DFT results

PBE run on hetaerolite (ZnMn2O4) finished: unit cell volume (28 atoms) = 312.8 Å³, volume per atom = 11.17 Å³
SevenNet-l3i5 (machine-learned potential) run on trigonal BaFeTeO6 in P312 finished: unit cell volume = 140.7 Å³, number of formula units Z = 1
PET-OMat-S (machine-learned potential) run on orthorhombic Cd4MgSe2Te3 in Imm2 finished: unit-cell volume = 665.8 Å³, number of formula units Z = 2, volume per atom = 33.29 Å³
r²SCAN run on monoclinic Ta10C9 in C2/m finished: unit-cell volume (114 atoms) = 1325 Å³
LDA run on tetragonal LaMnGe in P4/nmm finished: volume of the unit cell = 118.2 Å³, number of atoms in the cell = 6
PBEsol run on tetragonal V2Pd3 in I4/mmm finished: volume of the conventional unit cell (10 atoms) = 137.9 Å³
PET-MAD-S 1.6 (machine-learned potential) run on Ba2Ag2AsP in P-6m2 finished: volume of the unit cell = 161.7 Å³, number of formula units Z = 1, volume per atom = 26.95 Å³
HSE06 run on orthorhombic AlInSbBi in Pmm2 finished: unit cell volume (Z = 1) = 133.9 Å³
BEEF-vdW run on cubic Mg2Sc6O in Fm-3m finished: unit cell volume (36 atoms) = 754.3 Å³
r²SCAN run on trigonal SrCa2F6 in P-3m1 finished: unit cell volume = 128.9 Å³, number of formula units Z = 1
PET-OMat-S (machine-learned potential) run on tetragonal BaSrZr2O6 in P4/mmm finished: cell volume = 148.6 Å³, number of formula units Z = 1
r²SCAN run on Ba2FeMoO6 in R-3m finished: unit-cell volume (hexagonal axes) = 821.4 Å³, number of atoms in the cell = 60, volume per atom = 13.69 Å³